First-principles data

SrMg3Ga2 (C2/m); r2SCAN; heat of formation: -0.31 eV/atom
Zr6CuSe2 (P-62m); r2SCAN; heat of formation: -0.73 eV/atom
C6H3Cl2OTl (P21/c); r2SCAN+rVV10; heat of formation: -0.22 eV/atom
Pr3UO6Cl3 (P6_3/m); r2SCAN; heat of formation: -3.35 eV/atom
CsRbAg2PdTe3 (Cmce); r2SCAN+rVV10; heat of formation: -0.62 eV/atom
LaCu2InO5 (Pc); r2SCAN; heat of formation: -1.81 eV/atom
Sc4Co3In (P4/mmm); r2SCAN; heat of formation: -0.38 eV/atom
Co3Pd3GeSi2 (P-62m); r2SCAN; heat of formation: -0.32 eV/atom
Ti6ZnIn3 (P2_1/m); r2SCAN; heat of formation: -0.21 eV/atom
C12H18BaN8O10 (C2); r2SCAN+rVV10; heat of formation: -0.50 eV/atom
Ti4GaN2 (Cmcm); r2SCAN; heat of formation: -1.38 eV/atom
Ca3PtAl3Si2 (P-62m); r2SCAN; heat of formation: -0.72 eV/atom